Computed values

C15 TaCo$_{2}$ was studied in r2SCAN+rVV10, where its unit cell volume equals 305.2 Å³ and its number of formula units Z equals 8.
Within r2SCAN+rVV10, tetragonal RbAg$_{2}$VSe$_{4}$ (rubidium silver vanadium selenide) (space group No. 121) is found to have a unit cell volume of 425.3 Å³ and a number of atoms in the cell of 16.
cubic TiOsIrAl intermetallic (space group No. 216) was studied in PET-OMAD-S+D3(BJ) (machine-learned potential), where its unit cell volume (16 atoms) equals 215.6 Å³ and its volume per atom equals 13.48 Å³.
Within r2SCAN+rVV10, CaIn2Sb2 (space group R-3m) is found to have a unit cell volume (hexagonal axes, 15 atoms) of 476.2 Å³ and a volume per atom of 31.75 Å³.